Calculated properties

1. Bi2CdO6 (space group P321, no. 150): r²SCAN cell volume 375.3 Å³, number of formula units Z 3
2. HfAg2 (space group P6/mmm, no. 191): r²SCAN+SOC cell volume 54.87 Å³, number of formula units Z 1
3. Sc2AlN3 (space group I4/mmm, no. 139): PET-OMAD-S (machine-learned potential) cell volume 123.9 Å³, number of formula units Z 2
4. Ta2Ge (space group I4/mcm, no. 140): PET-OMAD-S (machine-learned potential) cell volume 198.0 Å³, number of formula units Z 4